Simulation summary

Formula; Symmetry; Functional; Result
full-Heusler NbFe2Al; Fm-3m; LDA; "volume of the unit cell 195.0 Å³; number of formula units Z 4; volume per atom 12.19 Å³"
CdMg5; Amm2, No. 38; HSE06; "volume of the unit cell 267.8 Å³; number of formula units Z 2"